- anatase-type ZrO2 (I41/amd): PET-OMAD-S+D3(BJ) (machine-learned potential) volume of the unit cell (Z = 4) 167.8 Å³
- SnAl₂BaO₆ (P4/mmm, #123): LAK unit cell volume (Z = 1) 108.8 Å³
- Fe₂V₆Ti (C2/m, #12): r2SCAN conventional cell volume (18 atoms) 232.2 Å³
- GaBa₂LiP₂H₂ (P4̄m2, #115): r2SCAN unit-cell volume 162.1 Å³, number of atoms in the cell 8
- PtPdGeSi (Pmn21): PET-OMat-S (machine-learned potential) unit cell volume 128.0 Å³, number of formula units Z 2, volume per atom 16.00 Å³
- In4As3Sb (Cm): r2SCAN+D4 unit cell volume 953.7 Å³, number of formula units Z 4
- FeCo₃Se₄S₄ (R3, #146): r2SCAN volume of the conventional unit cell (hexagonal axes, Z = 3) 549.7 Å³
- Ge₂Bi₂Te₅ (Cm, #8): PBEsol volume of the conventional unit cell (18 atoms) 563.7 Å³